1. rhombohedral LaYSeTe (No. 160): r2SCAN meta-GGA e-ph resistivity at 300 K (I ∥ ab) 37.62 micro-ohm cm, c-axis electron-phonon resistivity at 300 K 124.9 micro-ohm cm, dimensionless electron–phonon coupling λ_el-ph 0.291, electron mean free path at 300 K 6.486 nm